Calculated properties

When Na2MgTiS4 (space group I-42m) is calculated with PET-MAD-S 1.6+D3(BJ) (machine-learned potential), the conventional cell volume is 322.0 Å³ and the number of formula units Z is 2.
When chalcopyrite CuGaSe2 (space group I-42d) is calculated with PBE+D3(BJ), the conventional cell volume is 348.5 Å³ and the number of formula units Z is 4.